First-principles data

## Ti$_2$Mn$_2$Ir$_2$GaGe [No. 115]
r²SCAN with spin–orbit coupling results
m$_L$(Ir) with spins along the c direction: 0.007 Bohr magnetons

## barium lanthanum gallium oxide BaLaGaO$_4$ [No. 19], Ba–La exchange defect, charge: 0
r2SCAN results
formation energy of a close antisite pair: 1.02 eV

## Na$_4$CdFe$_2$SnO$_8$ [No. 12]
HSE06 results
calculated bandgap: 3.24 eV

## AuTeSe$_4$ [No. 12]
r²SCAN+rVV10 results
remark: elastically unstable
elastic constant C$_{44}$: 28.3 GPa
elastic constant C$_{55}$: 19.8 GPa
elastic constant C$_{66}$: 1.8 GPa
elastic constant C$_{15}$: -3.5 GPa
elastic constant C$_{25}$: 17.2 GPa
elastic constant C$_{35}$: 20.1 GPa